Simulation summary

We ran r2SCAN+rVV10 shifted to the HSE06 gap on PrNdH2I4 in P-6m2 (remark: 4f levels left out) and found that its onset of direct absorption at 1 per μm is 3.91 eV, its calculated onset above band gap is 0.27 eV, its onset of direct absorption at 10 per μm is 4.05 eV, its direct absorption at 589 nm is 0.00 per μm and its efficiency of an ideal solar cell 0.5 μm thick by direct absorption is 0.1 %.

When MnFeF5·2H2O in Imma is calculated with r2SCAN+U, the net moment is 0.00 μB/atom. Experimentally, it has a saturation moment per atom of 0.192 μB (powder, spontaneous moment, low temperature, magnetization).

When Sn8Sr8K8HCl38F in P1, no. 1 is calculated with r2SCAN+rVV10, the shear modulus is 13 GPa and the Young's modulus is 35 GPa.

We ran DFT (r2SCAN) on Sn7Rh12Sr2 in P-6, no. 174 and found that its energy of formation is -0.47 eV/atom.